First-principles data

Compound & Space group & Case & Functional & Remark & Result \\
\hline
La2MgCoAl & P4/mmm & - & r2SCAN & - & L* value 80; CIELAB a* (+ red, − green) -2; yellowness (b*) 2; CIELAB chroma C* 2 \\
RhIr$_5$Ga$_6$ & Cmmm & - & r2SCAN & - & unscreened free-carrier plasma energy ħω_p 4.78 eV; smallest principal Drude plasma energy ħω_p 4.61 eV; energy of the lowest-lying plasmon 19.81 eV; solar absorptance of an opaque sample 46 %; daylight transmission at 10 nm thickness 28 %; width of the hyperbolic region 0.00 eV \\
hexagonal La2O3 & P-3m1 & Ge on La's site next to Zr on La's site & r2SCAN & Ge_La–Zr_La(0) has rearranged away from the named sites; the host may rearrange around Ge_La–Zr_La(0) & E$_b$ for Ge$_{\mathrm{La}}^{-}$ + Zr$_{\mathrm{La}}^{+}$ ⇌ (Ge$_{\mathrm{La}}$–Zr$_{\mathrm{La}}$)$^{0}$ (> 0 is attractive) 0.50 eV \\
LiTaO$_3$(10$\bar{1}$0) with an Ag(111) overlayer & - & - & r2SCAN+rVV10 with HSE06 band edges & - & n-type Schottky barrier height 1.64 eV \\
FeV2S6 & C2/m & - & rev-vdW-DF2 & - & V/N 16.8 Å^3/atom \\
Ba$_4$AgInO & Cmcm & - & r2SCAN & - & E$_f$ -0.98 eV/atom \\
RbNa$_3$(NO$_3$)$_4$ & R32 & - & r2SCAN shifted to the HSE06 gap & - & n$_{⊥c}$ (λ = 589 nm) 1.64; real part of the refractive index for E ∥ c at 589 nm 1.36 \\
Mg$_2$Co$_3$CrS$_8$ & R$\bar{3}$m & 300 K & r2SCAN & - & κ$_L$,a 20 W/(m·K); lattice thermal conductivity along the b axis 20 W/(m·K); lattice thermal conductivity κ$_l$ in the c direction 20 W/(m·K) \\
Rb8Tl11 & R-3c & - & r2SCAN & - & magnetic moment per atom 0.04 μ_B/atom \\
hexagonal LiCdBO$_3$ & - & - & r2SCAN & - & highest polar LO phonon frequency 1359 cm⁻¹ \\
IrNb$_4$S$_8$ & P6$_3$/mmc & - & r2SCAN & - & mean interband ε″ (800–2500 nm) 13 \\
BaCaFeSe3 & Cmcm & - & r2SCAN+rVV10 & - & barium 5p occupation number per atom 6.0; barycentre of the filled part of the Ba 5p band referenced to the valence band edge E$_v$ -13.42 eV; iron 3d occupation number per atom 6.4; barycentre of the filled part of the Fe 3d band referenced to the valence band edge E$_v$ -3.22 eV; selenium 4p occupation number per atom 5.2; barycentre of the filled part of the Se 4p band referenced to the valence band edge E$_v$ -2.80 eV \\